{"compound": "Ca2Co3Cd", "space_group": "No. 166", "method": "PBEsol+DMFT", "coefficient of the T-linear term in the electronic heat capacity [mJ/(mol K²)]": 107.22}
{"compound": "Rh2Ni", "space_group": "No. 59", "system": "(010) surface plane, 9.2 Å thick film", "method": "PBEsol+DMFT", "coefficient of the T-linear term in the electronic heat capacity [mJ/(mol K²)]": 21.864}
{"compound": "Heusler TaCo2Al", "method": "PBEsol+DMFT", "coefficient of the T-linear term in the electronic heat capacity [mJ/(mol K²)]": 19.244}
{"compound": "ordered V3Al0.5Ga0.5", "space_group": "No. 115", "method": "PBEsol+DMFT", "coefficient of the T-linear term in the electronic heat capacity [mJ/(mol K²)]": 31.268}
{"compound": "Hf2TaVS8", "space_group": "No. 156", "system": "lattice parameters set to Hf2TaZrS8 values", "method": "PBEsol+DMFT", "coefficient of the T-linear term in the electronic heat capacity [mJ/(mol K²)]": 45.96}
{"compound": "Ti2WGe2", "space_group": "No. 127", "method": "PBEsol+DMFT", "coefficient of the T-linear term in the electronic heat capacity [mJ/(mol K²)]": 4.350}
{"compound": "CoNi2Ga", "space_group": "P4/mmm", "method": "PBEsol+DMFT", "coefficient of the T-linear term in the electronic heat capacity [mJ/(mol K²)]": 76.92}
{"compound": "CoSbSe4", "space_group": "No. 12", "method": "PBEsol+DMFT", "coefficient of the T-linear term in the electronic heat capacity [mJ/(mol K²)]": 3.522}
{"compound": "V4AgS8", "space_group": "No. 119", "system": "(001) surface plane, 4.8 Å thick film", "method": "PBEsol+DMFT", "coefficient of the T-linear term in the electronic heat capacity [mJ/(mol K²)]": 152.5}
{"compound": "IrRh2Zn", "space_group": "No. 65", "method": "PBEsol+DMFT", "coefficient of the T-linear term in the electronic heat capacity [mJ/(mol K²)]": 8.764}
{"compound": "ZrCoC", "space_group": "No. 189", "method": "PBEsol+DMFT", "coefficient of the T-linear term in the electronic heat capacity [mJ/(mol K²)]": 13.182}
{"compound": "NbZr5N6", "space_group": "No. 123", "method": "PBEsol+DMFT", "coefficient of the T-linear term in the electronic heat capacity [mJ/(mol K²)]": 9.17}
{"compound": "TaMoN", "space_group": "No. 129", "system": "uniaxial strain ∥ [001]: -2%", "method": "PBEsol+DMFT", "coefficient of the T-linear term in the electronic heat capacity [mJ/(mol K²)]": 1.884}
{"compound": "MoAu5", "space_group": "No. 12", "method": "PBEsol+DMFT", "coefficient of the T-linear term in the electronic heat capacity [mJ/(mol K²)]": 26.970}
{"compound": "Cr4Fe", "space_group": "No. 12", "system": "(010) surface plane, 8.0 Å thick film", "method": "PBEsol+DMFT", "coefficient of the T-linear term in the electronic heat capacity [mJ/(mol K²)]": 46.200}
{"compound": "Pt2NiAl3", "space_group": "No. 122", "method": "PBEsol+DMFT", "coefficient of the T-linear term in the electronic heat capacity [mJ/(mol K²)]": 9.126}
{"compound": "Li3NiH6", "space_group": "No. 12", "method": "PBEsol+DMFT", "coefficient of the T-linear term in the electronic heat capacity [mJ/(mol K²)]": 4.56}
{"compound": "TiSn2S2Te2Se2", "space_group": "No. 12", "method": "PBEsol+DMFT", "coefficient of the T-linear term in the electronic heat capacity [mJ/(mol K²)]": 7.452}
{"compound": "Sr3NiN3", "space_group": "No. 63", "method": "PBEsol+DMFT", "coefficient of the T-linear term in the electronic heat capacity [mJ/(mol K²)]": 16.604}
{"compound": "ScTiSnN", "space_group": "P-3m1", "method": "PBEsol+DMFT", "coefficient of the T-linear term in the electronic heat capacity [mJ/(mol K²)]": 4.280}
{"compound": "Ti4FeAu", "space_group": "No. 123", "method": "PBEsol+DMFT", "coefficient of the T-linear term in the electronic heat capacity [mJ/(mol K²)]": 9.108}
{"compound": "CrCo7", "space_group": "No. 123", "method": "PBEsol+DMFT", "coefficient of the T-linear term in the electronic heat capacity [mJ/(mol K²)]": 73.072}
{"compound": "Co2PtNi2Al5", "space_group": "No. 123", "method": "PBEsol+DMFT", "coefficient of the T-linear term in the electronic heat capacity [mJ/(mol K²)]": 12.94}
{"compound": "ZrTiPd", "space_group": "No. 129", "system": "-1.6% isotropic strain within the (001) plane", "method": "PBEsol+DMFT", "coefficient of the T-linear term in the electronic heat capacity [mJ/(mol K²)]": 9.924}
{"compound": "Sr2CuO4", "space_group": "No. 139", "method": "PBEsol+DMFT", "coefficient of the T-linear term in the electronic heat capacity [mJ/(mol K²)]": 2.023}
{"compound": "TiVW", "space_group": "No. 129", "method": "PBEsol+DMFT", "coefficient of the T-linear term in the electronic heat capacity [mJ/(mol K²)]": 12.387}
{"compound": "Pt3Ni4", "space_group": "No. 71", "method": "PBEsol+DMFT", "coefficient of the T-linear term in the electronic heat capacity [mJ/(mol K²)]": 62.279}
{"compound": "A15 Cr3Ir", "method": "PBEsol+DMFT", "coefficient of the T-linear term in the electronic heat capacity [mJ/(mol K²)]": 22.160}
{"compound": "Pb2NbTaO6", "space_group": "No. 123", "system": "at a pressure of 4 GPa", "method": "PBEsol+DMFT", "coefficient of the T-linear term in the electronic heat capacity [mJ/(mol K²)]": 12.55}
{"compound": "CoAg", "space_group": "No. 166", "system": "ε_biax = +1.6% in the (0001) plane, all other strains zero", "method": "PBEsol+DMFT", "coefficient of the T-linear term in the electronic heat capacity [mJ/(mol K²)]": 109.12}
{"compound": "RhPd2Pt2", "space_group": "No. 12", "method": "PBEsol+DMFT", "coefficient of the T-linear term in the electronic heat capacity [mJ/(mol K²)]": 26.110}
{"compound": "WV3S8", "space_group": "No. 187", "method": "PBEsol+DMFT", "coefficient of the T-linear term in the electronic heat capacity [mJ/(mol K²)]": 35.48}